KO₃Pt₂Rb (R3̄m, No. 166) / CHGNet 0.3.0 (machine-learned potential) / unit cell volume (hexagonal axes, 21 atoms): 631.0 Å³
AsBa₃O₄RhSc (P4/nmm, No. 129) / r2SCAN+rVV10 / unit cell volume: 371.2 Å³ / number of formula units Z: 2